orthorhombic ScInO₃ (Pna2₁, #33) by mBEEF -> conventional cell volume 240.6 Å³, number of atoms in the cell 20
tetragonal Co₃CuSi₈ (P4/mmm, #123) by r2SCAN -> unit cell volume (Z = 1) 154.0 Å³
monoclinic Zr₂TaC₂ (C2/c, #15) by r2SCAN -> volume of the conventional unit cell (20 atoms) 295.7 Å³
trigonal MgAl₃O (P3m1, #156) by r2SCAN -> conventional cell volume 270.8 Å³, number of formula units Z 4